Calculated properties

[optB88-vdW] CaRhP (space group I41md): unit-cell volume = 231.1 Å³, number of formula units Z = 4, volume per atom = 19.26 Å³
[r2SCAN] AlB2-type chromium diboride (space group P6/mmm) (remark: doubtful): volume of the unit cell = 23.61 Å³, number of atoms in the cell = 3, volume per atom = 7.870 Å³
[MACE-MPA-0+D3(BJ) (machine-learned potential)] SnSiO4 (space group Imm2): cell volume = 492.2 Å³, number of formula units Z = 4
[r²SCAN+D4] imiterite (Ag2HgS2): volume of the conventional unit cell = 203.7 Å³, number of formula units Z = 2, volume per atom = 20.37 Å³